First-principles data

formula & symmetry & system & functional & remark & result \\
\hline
monoclinic SnHgCu2Te2Se2 & C2 & tin-119 Mössbauer spectra & r²SCAN+rVV10 & - & chemical isomer shift of tin relative to SnO2 or CaSnO3 2.02 mm/s; tin quadrupole splitting Δ 0.20 mm/s; V_zz at the Sn nucleus -2.41 ×10²¹ V/m²; Sn quadrupolar asymmetry parameter η_Q 0.03 \\
monoclinic ordered TiPtSn0.5Si0.5 & Pm & vacancy on the silicon sublattice (V_Si), at (0.25, 0, 0.24), Wyckoff 1a & r²SCAN with HSE06 band edges & further charges may be stable & donor level (+/0) above E_v 0.37 eV; donor level (+/0) below E_c 1.06 eV; acceptor level (0/-) above E_v 0.66 eV; acceptor level (0/-) below E_c 0.77 eV; double acceptor level (-/2-) above E_v 0.85 eV; double acceptor level (-/2-) below E_c 0.59 eV \\
orthorhombic ZnCd2Te2Se & Cmc21 & - & r²SCAN and r²SCAN+rVV10 & - & largest component of the Pockels tensor 4.34 pm/V; largest EO figure of merit n³r 82.8 pm/V; highest n³r normalized by the relative permittivity in the field direction 7.89 pm/V \\
tetragonal Al2Ba4NaB8O18Br3 & P42nm & - & r2SCAN meta-GGA & - & m_h* along c 0.32 m_0 \\